Computed values

When TaTiMo10 (No. 2) is calculated with PET-MAD-S 1.6 (machine-learned potential), the G_Hill is 94.12 GPa, the E_VRH is 241.2 GPa, the maximum zone-centre vibrational frequency of the computational cell is 253.3 cm^-1, the TiMo5–TaMo5 mixing energy (C2/m endmembers as reference) is -2.477 meV/atom, the Poisson's ratio (Hill) is 0.281 and the isotropic aggregate V_P is 5.467 km/s.
We ran PET-OMAD-S (machine-learned potential) on K4BeAsP (No. 160) and found that its G_Hill is 6.50 GPa, its E_VRH is 17.29 GPa, its elastic tensor component C11 is 30.28 GPa, its elastic tensor component C12 is 11.44 GPa, its elastic tensor component C13 is 6.85 GPa and its elastic tensor component C33 is 42.92 GPa.